Simulation summary

According to HSE06, α-gallium germanium telluride has a calculated least direct gap of 0.96 eV. According to r2SCAN, InAl(BO3)2 (R-3, No. 148) has a lattice thermal conductivity along a at 300 K by the Boltzmann equation in r2SCAN of 20.17 W/(m K), a lattice thermal conductivity along b at 300 K by the Boltzmann equation in r2SCAN of 20.17 W/(m K), a lattice thermal conductivity along c at 300 K by the Boltzmann equation in r2SCAN of 16.90 W/(m K), a free path beyond which half of the heat is carried at 300 K by the Boltzmann equation in r2SCAN of 72.8 nm, a mean lattice thermal conductivity with one isotope of each element at 300 K by the Boltzmann equation in r2SCAN of 19.26 W/(m K) and a share of the heat-carrying phonons' scattering that is by four-phonon collisions at 300 K by the Boltzmann equation in r2SCAN of 2.8 %. As measured, LaF3 (P-3c1) has a bulk modulus of 100 GPa. At the r2SCAN level, lanthanum fluoride (LaF3) (P63/mmc, No. 194) shows a bulk modulus of 122 GPa. At the PBEsol level, LiHfNO (Pmmn) shows a static permittivity of 30.7. At the HSE06 level, CdSe (P63mc) shows a net moment of 0.00 μB/atom. According to r2SCAN, Zn3ScGaO6 (R3m, No. 160) (at 600 K) has a frequency below which heat is carried (50%) of 78 cm-1 and a frequency below which heat is carried (90%) of 207 cm-1. According to r2SCAN, Ra2CeAg5S6 (C2/m, No. 12) has a band centre from the valence band top (filled shells, S 3p) of -3.35 eV. According to r2SCAN, Ta4GeC2Sb (P-6m2, No. 187) has a resistivity times mean free path along worst axis of 16.9 ×10⁻¹⁶ Ω m². At the LDA level, MgCdO2 (R3m, No. 160) shows a calculated band gap of 0.68 eV. According to r2SCAN, Ta3Mo2B6 (Cmmm) has an interband ε2 (3 eV) of 16 and an interband ε2 (5 eV) of 12. At the r2SCAN+rVV10 level, potassium tetrabromoaluminate (KAlBr4) (Pnna, No. 52) shows a rms displacement at 298 K (Br, a) of 0.178 Å, a rms displacement at 298 K (Br, b) of 0.204 Å and a rms displacement at 298 K (Br, c) of 0.191 Å. According to r2SCAN, HfTi2 (P6/mmm, No. 191) (on the lattice of HfZr2) has a lowest optical phonon at the zone centre (negative if imaginary) of 61.80 cm⁻¹. At the r2SCAN with HSE06 band edges level, the Si_B defect in Ag2GaBO4 (I-4, No. 82) (in equilibrium with the phases into which the crystal would decompose) (remark: further charges may be stable) shows a formation energy with Fermi level at valence band top (charge +1) of -0.94 eV and a formation energy with Fermi level at valence band top (charge 0) of 1.10 eV. At the r2SCAN+rVV10 level, a-Sn0.31Zn0.3Si0.24Ga0.15O1.625 (remark: a learned potential made the glass) shows a harmonic heat capacity (500 K) of 0.568 J/(g K) and a harmonic heat capacity (600 K) of 0.591 J/(g K). According to r2SCAN+U, α-cobalt pyrophosphate (P21/c, No. 14) (at 600 K) has a lattice thermal conductivity within one 100 nm grain (a) of 2.1 W/(m K), a lattice thermal conductivity within one 100 nm grain (b) of 1.9 W/(m K) and a lattice thermal conductivity within one 100 nm grain (c) of 2.0 W/(m K). According to HSEsol, famatinite-type Ga3AlAs4 (remark: without LO-TO splitting) has a top optical phonon of 369 cm-1. At the r2SCAN+rVV10 level, talc (Mg3Si4O10(OH)2) (P-1, No. 2) shows a highest phonon frequency of 3823 cm-1, a highest longitudinal phonon frequency at gamma of 3823 cm-1, a mean phonon frequency of 620 cm-1, a Debye temperature of the mean phonon frequency of 1189 K, a widest phonon gap of 2661 cm-1 and a zero point energy of 115.3 meV/atom. At the HSE06 level, CsPbDyI6 (P312, No. 149) (remark: 4f levels left out) shows a calculated least direct gap of 4.00 eV. At the r2SCAN+rVV10 level, Ba2ZnP2 (Cmc21, No. 36) shows an elastic constant (C11) of 99.2 GPa, an elastic constant (C12) of 26.6 GPa, an elastic constant (C13) of 20.8 GPa, an elastic constant (C22) of 54.9 GPa, an elastic constant (C23) of 32.9 GPa and an elastic constant (C33) of 51.8 GPa. In the lab, Cs2ZnGe3Se8 (P212121) shows a band gap of 2.31 eV (orthorhombic). At the G0W0 from r2SCAN, plus r2SCAN's shift by spin-orbit coupling level, Cs2ZnGe3Se8 (P212121, No. 19) (on the r2SCAN+rVV10 structure) shows a calculated band gap of 2.81 eV. According to r2SCAN, Pt3Zn8 (C2/m, No. 12) has a mean Bader charge (Pt) of -1.06 e and a mean Bader charge (Zn) of 0.40 e. At the HLE17 level, MgCd2S3 (P-3m1) (-1% biaxial strain in the (0001) plane) shows a calculated smallest direct gap of 2.307 eV. At the r2SCAN+rVV10 level, P63mc MgTe(11-20) on top of Fm-3m MgSe(100) shows a work of separation of 0.315 J/m², a shortest distance across of 2.89 Å and an interface dipole of 0.821 eV. According to r2SCAN shifted to the HSE06 gap, KLiCd3O4 (Cm, No. 8) has a calculated onset above band gap of 0.03 eV, an onset of direct absorption at 10 per μm of 2.76 eV, a direct absorption at 589 nm of 1.9 per μm and an efficiency of an ideal solar cell 0.5 μm thick by direct absorption of 20.8 %.